Simulation summary

At the r2SCAN level, Pt<sub>4</sub>AgTi<sub>5</sub> in Pmmm, #47 shows an E<sub>form</sub> of -0.75 eV atom⁻¹.

At the vdW-DF2 level, MgSn<sub>2</sub>Cl<sub>6</sub> in C2/m, #12 (remark: doubtful: it includes the strain energy of another functional's geometry) shows an E<sub>form</sub> of -1.62 eV atom⁻¹.